At the rVV10 level, ordered ScIn0.5Ga0.5O3 [R3, #146] shows a conventional cell volume (hexagonal axes) of 358.1 Å³ and a number of atoms in the cell of 30.
At the DFT-PBEsol level, Sr2Au3Bi [P21/m] shows a volume of the unit cell (Z = 2) of 306.4 Å³.
According to DFT-r2SCAN, Li2Sr4Cd3P6 [Cmcm] has a unit cell volume of 1364 Å³ and a number of formula units Z of 4.
According to DFT-HSE06, Ti3Fe2Ga3 [P-62m] has a conventional cell volume of 113.2 Å³, a number of formula units Z of 1 and a volume per atom of 14.16 Å³.
According to DFT-HSE06, KInAl2Te4 [I422, #97] has a conventional cell volume (Z = 2) of 507.4 Å³.
According to DFT-r2SCAN, MgYCuP2 [P3m1, #156] has a conventional cell volume (5 atoms) of 94.38 Å³.
According to MS-B86bl, Ag2SiTe3 [Imm2, #44] has a unit-cell volume of 363.4 Å³ and a number of formula units Z of 2.
At the DFT-r2SCAN level, rocksalt HfC [Fm-3m, #225] shows a cell volume V of 99.95 Å³, a number of atoms in the cell of 8 and a volume per atom of 12.49 Å³.
At the DFT-r2SCAN level, Rb3SbS4 [I-43m] shows a unit-cell volume (16 atoms) of 524.3 Å³.
According to DFT-r2SCAN, MnAs2 [C2/m, #12] has a cell volume V of 203.8 Å³ and a number of formula units Z of 4.
According to r²SCAN+rVV10, ZnMoO4 [C2/c, #15] has a cell volume (24 atoms) of 280.3 Å³.
According to DFT-r2SCAN, LaScGaAl [F-43m] has a unit cell volume (16 atoms) of 369.8 Å³.
At the optB86b-vdW level, ordered Sn0.5Ge0.4Si0.1 [I-4, #82] shows a volume of the conventional unit cell (20 atoms) of 583.9 Å³ and a volume per atom of 29.20 Å³.
According to r²SCAN+D3(BJ)-ATM, LaZrZn6 [P-6m2, #187] has a unit cell volume (Z = 1) of 144.5 Å³ and a volume per atom of 18.06 Å³.
At the DFT (LDA) level, MoVP2Br2 [P-6m2, #187] shows a conventional cell volume of 120.2 Å³ and a number of formula units Z of 1.
According to DFT-PBEsol, CaBi2 [Cmcm, #63] has a conventional cell volume of 358.0 Å³, a number of atoms in the cell of 12 and a volume per atom of 29.83 Å³.
At the DFT-PBE level, Mn2SeTe [P2/m] shows a conventional cell volume (4 atoms) of 87.63 Å³ and a volume per atom of 21.91 Å³.
At the PET-OMat-S (machine-learned potential) level, InCu3Au4Sn4 [C2/m, #12] shows a volume of the unit cell (24 atoms) of 479.4 Å³.
According to optB88-vdW, Hf4Si2GeZn [P-6m2, #187] has a unit cell volume (Z = 1) of 160.2 Å³ and a volume per atom of 20.03 Å³.
According to r²SCAN+rVV10, Nb3As4 [C2/m, #12] has a conventional cell volume (84 atoms) of 1485 Å³.
At the DFT-r2SCAN level, Zn2In2Bi [P4/mbm, #127] shows a cell volume of 233.2 Å³ and a number of formula units Z of 2.
At the BLYP level, Ni5GeAl [P4/mmm, #123] shows a cell volume V of 91.60 Å³, a number of atoms in the cell of 7 and a volume per atom of 13.09 Å³.
According to DFT-r2SCAN, Co47Ga16Sn [Fmm2, #42] has a cell volume V (Z = 4) of 2977 Å³.
According to EAM (force field), WTaAl10 [P312, #149] has a volume of the unit cell (12 atoms) of 202.2 Å³.